ZnSnAs2 (zinc tin diarsenide) [P-4m2]
functional: PBEsol
volume of the conventional unit cell (Z = 1): 100.2 Å³

Cl6RbTa [C2/m]
functional: PET-OMat-S (machine-learned potential)
unit-cell volume (16 atoms): 520.5 Å³
volume per atom: 32.53 Å³

Bi2Se [I4_1/amd]
functional: PET-OMAD-S (machine-learned potential)
volume of the conventional unit cell: 374.7 Å³
number of formula units Z: 4

Ir2NbTaY [I-4m2]
functional: r2SCAN
unit-cell volume: 204.4 Å³
number of formula units Z: 2

Ba4CuNiF12 [C2/m]
functional: SevenNet-l3i5 (machine-learned potential)
unit-cell volume: 566.5 Å³
number of formula units Z: 2

CoAg [Cmmm]
functional: PBEsol
volume of the conventional unit cell (16 atoms): 218.6 Å³

Au4Mg3In5 [P-43m]
functional: rev-vdW-DF2
unit cell volume: 279.5 Å³
number of atoms in the cell: 12

CdPb2S3 [Amm2]
functional: r2SCAN
cell volume: 606.1 Å³
number of formula units Z: 4